First-principles data

According to HISS, MgZnPb₂As₄ (I4̄, no. 82) has a calculated band gap Eg of 0.3 eV.
At the HISS level, Ti8NiHg3 (P4/mmm) shows a calculated band gap Eg of 0.0 eV.